Q: What does PET-OMat-S (machine-learned potential) give for orthorhombic Ca1 La1 Pt4 (space group Immm)?
A: The volume of the conventional unit cell (Z = 2) is 269.7 Å³.

Task: estimate the r²SCAN+rVV10 result for Pb2InS2I (space group P3m1).
Answer: unit cell volume 181.7 Å³ and number of formula units Z 1

Task: estimate the PET-MAD-S 1.6 (machine-learned potential) result for tetragonal C2 Mo1 Nb1 (space group P4/mmm).
Answer: unit cell volume 43.44 Å³, number of atoms in the cell 4 and volume per atom 10.86 Å³

Q: What does revPBE+D3 give for Cl1 K1?
A: The unit cell volume is 252.7 Å³, the number of atoms in the cell is 8 and the volume per atom is 31.59 Å³.

Q: What does BLYP give for half-Heusler HfCoSb (space group F-43m)?
A: The cell volume is 233.9 Å³ and the number of formula units Z is 4.

Task: estimate the r²SCAN result for BaMnSb (space group P4/nmm) (remark: not the ground state).
Answer: unit cell volume (Z = 2) 181.3 Å³

Task: estimate the MACE-MPA-0 (machine-learned potential) result for tetragonal Bi2 Cd2 Cs1 Rb1 (space group P4mm).
Answer: unit cell volume (6 atoms) 236.7 Å³

Q: What does PBE+D3(BJ) give for orthorhombic F8 P1 Ta1 (space group Cmmm)?
A: The unit cell volume is 312.3 Å³ and the number of formula units Z is 2.

Q: What does LDA give for rock salt ScAs?
A: The volume of the unit cell is 153.5 Å³ and the number of formula units Z is 4.

Task: estimate the GGA-PBE result for tetragonal In1 P1 S4 (space group I-4).
Answer: unit-cell volume 314.2 Å³ and number of formula units Z 2

Q: What does r²SCAN give for tetragonal Cu3 Ru1 S4 (space group I-42m)?
A: The cell volume is 281.4 Å³ and the number of atoms in the cell is 16.

Q: What does r²SCAN+U give for Zn2Fe3CrO8 (space group R-3m)?
A: The unit-cell volume (hexagonal axes, Z = 3) is 447.3 Å³.

Task: estimate the LDA result for half-Heusler ScNiBi.
Answer: unit cell volume (Z = 4) 225.7 Å³

Q: What does GGA-PBEsol give for tetragonal B3 In1 P2 Sb2 (space group P-4m2)?
A: The unit cell volume is 141.8 Å³, the number of atoms in the cell is 8 and the volume per atom is 17.73 Å³.

Q: What does MEAM (force field) give for FeCo3 (space group Fm-3m)?
A: The cell volume V (16 atoms) is 180.6 Å³.

Q: What does GGA-PBEsol give for Rb4NbO4 (space group C2/m)?
A: The unit-cell volume (Z = 2) is 411.4 Å³.

Q: What does r²SCAN give for Tb2PtCu (space group P21/m)?
A: The cell volume V (8 atoms) is 174.7 Å³.

Task: estimate the SG4 result for CdZnGe2As4 (space group I-4).
Answer: conventional cell volume (16 atoms) 377.5 Å³

Task: estimate the GGA-PBEsol result for tetragonal Mo2 O6 V1 (space group P42/mnm) (remark: doubtful).
Answer: volume of the conventional unit cell (Z = 2) 187.7 Å³

Task: estimate the r²SCAN+rVV10 result for trigonal Br6 In1 Na1 Sr1 (space group P-31c).
Answer: unit cell volume 578.9 Å³ and number of formula units Z 2

Q: What does GGA-PBEsol give for orthorhombic Cd1 S2 Se2 Zn3 (space group Cmm2)?
A: The unit-cell volume is 352.8 Å³ and the number of formula units Z is 2.

Task: estimate the r²SCAN+rVV10 result for cubic Br6 Cs2 Na1 Tb1 (space group Fm-3m).
Answer: unit-cell volume (40 atoms) 1415 Å³

Q: What does PET-MAD-S 1.6+D3(BJ) (machine-learned potential) give for monoclinic ordered Ge0.75Si0.25O2 (space group P2/m)?
A: The volume of the conventional unit cell (12 atoms) is 106.3 Å³ and the volume per atom is 8.860 Å³.

Task: estimate the r²SCAN+rVV10 result for hexagonal Ca1 Te1 (space group P63/mmc).
Answer: cell volume (8 atoms) 257.1 Å³ and volume per atom 32.14 Å³

Q: What does r²SCAN give for LiMg2ReH6 (space group R-3m)?
A: The volume of the conventional unit cell (hexagonal axes) is 583.2 Å³ and the number of atoms in the cell is 60.

Q: What does r²SCAN give for tetragonal Ni9 Sb2 Sn1 (space group P4/mmm)?
A: The cell volume V is 150.7 Å³ and the number of formula units Z is 1.

Task: estimate the r²SCAN result for MnP-type WP (space group Pnma).
Answer: cell volume (Z = 4) 116.2 Å³

Q: What does r²SCAN give for orthorhombic F5 Rb1 Ti1 (space group Imma)?
A: The unit cell volume is 488.0 Å³, the number of formula units Z is 4 and the volume per atom is 17.43 Å³.

Q: What does GGA-PBEsol give for rhombohedral Al5 In2 P3 Sb4 (space group R3m)?
A: The conventional cell volume (hexagonal axes, Z = 3) is 1123 Å³ and the volume per atom is 26.73 Å³.

Task: estimate the GGA-PBEsol result for BaC2 (space group C2/c).
Answer: cell volume (12 atoms) 270.5 Å³

Task: estimate the r²SCAN result for tetragonal Ag1 Au1 Hf1 Zr1 (space group P4mm).
Answer: unit cell volume (Z = 1) 78.44 Å³

Task: estimate the HISS+SOC result for rhombohedral N8 Si3 Sn3 (space group R-3m).
Answer: volume of the unit cell (hexagonal axes) 431.9 Å³ and number of formula units Z 3